Simulation summary

Task: estimate the r2SCAN+rVV10 result for tetragonal Al2GeTe (space group #122).
Answer: B/G ratio 1.76, longitudinal elastic wave velocity (vl) 5.03 km/s, transverse acoustic velocity 2.86 km/s, mean sound speed 3.18 km/s, θ_Debye 317 K and minimum lattice thermal conductivity κ_min 0.67 W/m·K

Q: What does DFT (r2SCAN) give for monoclinic Ir2Mg4B3 (space group #12) (remark: metallic, and in good metals electrons carry most of the heat)?
A: The B/G ratio is 2.42, the longitudinal elastic wave velocity (vl) is 5.57 km/s, the transverse acoustic velocity is 2.87 km/s, the mean sound speed is 3.22 km/s, the θ_Debye is 395 K and the minimum lattice thermal conductivity κ_min is 1.1 W/m·K.

Task: estimate the DFT (r2SCAN) result for tetragonal CuCaSeF (space group #129).
Answer: B/G ratio 2.16, longitudinal elastic wave velocity (vl) 4.83 km/s, transverse acoustic velocity 2.59 km/s, mean sound speed 2.89 km/s, θ_Debye 339 K and minimum lattice thermal conductivity κ_min 0.86 W/m·K

Task: estimate the DFT (r2SCAN) result for Ag2In8Ga (space group C2/m) (remark: metallic, and in good metals electrons carry most of the heat).
Answer: B/G ratio 4.98, longitudinal elastic wave velocity (vl) 2.80 km/s, transverse acoustic velocity 1.12 km/s, mean sound speed 1.26 km/s, θ_Debye 130 K and minimum lattice thermal conductivity κ_min 0.33 W/m·K

Q: What does DFT (r2SCAN) give for tetragonal CuPt3Y2Ge4 (space group #115) (remark: metallic, and in good metals electrons carry most of the heat)?
A: The B/G ratio is 4.05, the longitudinal elastic wave velocity (vl) is 4.21 km/s, the transverse acoustic velocity is 1.82 km/s, the mean sound speed is 2.05 km/s, the θ_Debye is 233 K and the minimum lattice thermal conductivity κ_min is 0.63 W/m·K.

Task: estimate the DFT (r2SCAN) result for tetragonal AuHf2ScN (space group #123) (remark: metallic, and in good metals electrons carry most of the heat).
Answer: B/G ratio 1.57, longitudinal elastic wave velocity (vl) 5.08 km/s, transverse acoustic velocity 2.98 km/s, mean sound speed 3.31 km/s, θ_Debye 385 K and minimum lattice thermal conductivity κ_min 0.94 W/m·K

Task: estimate the DFT (r2SCAN) result for rhombohedral Al2ZnAg4 (space group #166) (remark: metallic, and in good metals electrons carry most of the heat).
Answer: B/G ratio 4.50, longitudinal elastic wave velocity (vl) 3.97 km/s, transverse acoustic velocity 1.64 km/s, mean sound speed 1.86 km/s, θ_Debye 215 K and minimum lattice thermal conductivity κ_min 0.61 W/m·K

Q: What does r2SCAN+U give for triclinic Co2NiBaF8 (space group #2)?
A: The B/G ratio is 2.23, the longitudinal elastic wave velocity (vl) is 4.41 km/s, the transverse acoustic velocity is 2.34 km/s, the mean sound speed is 2.61 km/s, the θ_Debye is 322 K and the minimum lattice thermal conductivity κ_min is 0.87 W/m·K.

Task: estimate the DFT (r2SCAN) result for trigonal Cu2PbSiS4 (space group #154).
Answer: B/G ratio 2.25, longitudinal elastic wave velocity (vl) 4.35 km/s, transverse acoustic velocity 2.30 km/s, mean sound speed 2.57 km/s, θ_Debye 281 K and minimum lattice thermal conductivity κ_min 0.67 W/m·K

Q: What does r2SCAN+rVV10 give for monoclinic MnPSe4 (space group #12) (remark: metallic, and in good metals electrons carry most of the heat)?
A: The B/G ratio is 1.71, the longitudinal elastic wave velocity (vl) is 3.64 km/s, the transverse acoustic velocity is 2.08 km/s, the mean sound speed is 2.31 km/s, the θ_Debye is 249 K and the minimum lattice thermal conductivity κ_min is 0.57 W/m·K.

Q: What does DFT (r2SCAN) give for BaCuCrSe3 (space group P21/m)?
A: The B/G ratio is 1.80, the longitudinal elastic wave velocity (vl) is 3.95 km/s, the transverse acoustic velocity is 2.24 km/s, the mean sound speed is 2.49 km/s, the θ_Debye is 259 K and the minimum lattice thermal conductivity κ_min is 0.57 W/m·K.

Q: What does DFT (r2SCAN) give for davidlloydite (Zn3(AsO4)2·4H2O)?
A: The B/G ratio is 2.11, the longitudinal elastic wave velocity (vl) is 4.82 km/s, the transverse acoustic velocity is 2.60 km/s, the mean sound speed is 2.90 km/s, the θ_Debye is 404 K and the minimum lattice thermal conductivity κ_min is 1.2 W/m·K.

Q: What does DFT (r2SCAN) give for cubic AlH3 (space group #227)?
A: The B/G ratio is 1.09, the longitudinal elastic wave velocity (vl) is 8.77 km/s, the transverse acoustic velocity is 5.64 km/s, the mean sound speed is 6.19 km/s, the θ_Debye is 819 K and the minimum lattice thermal conductivity κ_min is 2.2 W/m·K.

Q: What does DFT (r2SCAN) give for tetragonal Ga3AuMg4 (space group #123) (remark: metallic, and in good metals electrons carry most of the heat)?
A: The B/G ratio is 3.24, the longitudinal elastic wave velocity (vl) is 3.91 km/s, the transverse acoustic velocity is 1.83 km/s, the mean sound speed is 2.06 km/s, the θ_Debye is 233 K and the minimum lattice thermal conductivity κ_min is 0.61 W/m·K.

Q: What does DFT (r2SCAN) give for hexagonal RbV3O12Se2 (space group #173)?
A: The B/G ratio is 1.82, the longitudinal elastic wave velocity (vl) is 4.27 km/s, the transverse acoustic velocity is 2.41 km/s, the mean sound speed is 2.68 km/s, the θ_Debye is 331 K and the minimum lattice thermal conductivity κ_min is 0.87 W/m·K.

Task: estimate the r2SCAN+rVV10 result for orthorhombic SiSe2.
Answer: B/G ratio 2.24, longitudinal elastic wave velocity (vl) 2.55 km/s, transverse acoustic velocity 1.35 km/s, mean sound speed 1.51 km/s, θ_Debye 148 K and minimum lattice thermal conductivity κ_min 0.32 W/m·K